Computed values

r2SCAN meta-GGA run on triclinic Al2PSb [P1] finished: formation energy = -0.43 eV atom⁻¹
r2SCAN+rVV10 run on orthorhombic KMnPuSe3 [Cmcm] finished: hole mass parallel to the c-axis = 3.1 mₑ, m_h* along a = 37 mₑ
r2SCAN meta-GGA run on tetragonal Zr4ZnSn [P4/mcc] finished: electric field gradient V_zz at Zr = 7.37 ×10²¹ V/m², quadrupole asymmetry parameter for zirconium = 0.39, unsigned quadrupole coupling constant (QCC) of Zr = 31.3 MHz, highest Zr NQR frequency = 9.14 MHz, electric field gradient V_zz at Zn = 3.98 ×10²¹ V/m², quadrupole asymmetry parameter for zinc = 0.00
r2SCAN+rVV10 with HSE06 band edges run on cubic Zn4Te3Se [P-43m], missing Te atom (VTe) finished: photoluminescence linewidth at room temperature for recombination of a valence-band hole with the defect in charge state -2 = 0.27 eV
r2SCAN with HSE06 band edges run on triclinic Sr2CrN3 [P-1], Si at the N position (SiN), site 2i at 0.31 0.92 0.49 finished: photoluminescence linewidth at room temperature for recombination of a valence-band hole with the defect in charge state -1 = 0.37 eV
r2SCAN+rVV10 run on BeO(11-20) [P6_3mc] covered by HfB2(10-11) [P6/mmm] finished: minimum interfacial distance = 1.71 angstrom, interface dipole barrier = 0.73 eV
r2SCAN+rVV10 run on monoclinic Y6PtTe3Se2 [C2/m] finished: bulk modulus = 68 GPa
DFT (PBEsol) run on triclinic BaRhPdBi2 [P-1] finished: density of electronic states g(E) within roughly 0.4 eV on either side of the Fermi level = 0.594 states/eV per atom
r2SCAN meta-GGA run on LaPtNbO6 [Pc] finished: crystal density = 7.56 g/cc, energy above the lowest-energy combination of other phases = 52 meV atom⁻¹, atomization energy per atom = 6.12 eV atom⁻¹, DOS at the Fermi level = 0.14 per eV per atom
r2SCAN meta-GGA run on cubic Ti3Zn2N [P4_132] finished: electric field gradient V_zz at Ti = 5.59 ×10²¹ V/m², quadrupole asymmetry parameter for titanium = 0.81, unsigned quadrupole coupling constant (QCC) of Ti = 33.4 MHz, highest Ti NQR frequency = 6.65 MHz, electric field gradient V_zz at Zn = -2.92 ×10²¹ V/m², quadrupole asymmetry parameter for zinc = 0.00
r2SCAN+rVV10 run on Bi2SnS4 [C2/m] finished: NN Bi–S separation = 2.74 angstrom, NN Sn–S separation = 2.88 angstrom
r2SCAN meta-GGA run on tetragonal YPd5Ga [P4/mmm] finished: real part of the dielectric constant at a wavelength of 633 nm = 9.4, ε_2 at 633 nm = 23
r2SCAN+rVV10 run on monoclinic K3Ca2NpSe6 [C2/m] finished: effective mass of electrons along the crystallographic a axis = 1.4 mₑ, electron effective mass m_e* along the b direction = 17 mₑ
r2SCAN meta-GGA run on triclinic Ba3Al4O9 [P-1] finished: effective electron mass at 13° to the b* axis = 0.43 mₑ, m_e* (24° from c*) = 0.46 mₑ, electron mass 27° off the a-axis = 0.52 mₑ
r2SCAN meta-GGA run on trigonal CsNbMoO6 [P3] finished: electric field gradient V_zz at Cs = -7.94 ×10²¹ V/m², quadrupole asymmetry parameter for cesium = 0.00, unsigned quadrupole coupling constant (QCC) of Cs = 0.659 MHz, highest Cs NQR frequency = 0.141 MHz, electric field gradient V_zz at Nb = 4.53 ×10²¹ V/m², quadrupole asymmetry parameter for niobium = 0.00
r2SCAN+SOC run on CaCuAsO4 [Imma], electrons finished: absolute Seebeck coefficient S(T = 600 K) at doping level N = 1e+18 cm⁻³ = -554 μV K⁻¹, absolute Seebeck coefficient S(T = 600 K) at doping level N = 1e+19 cm⁻³ = -357 μV K⁻¹, absolute Seebeck coefficient S(T = 600 K) at doping level N = 1e+20 cm⁻³ = -170 μV K⁻¹, absolute Seebeck coefficient S(T = 600 K) at doping level N = 1e+21 cm⁻³ = -48 μV K⁻¹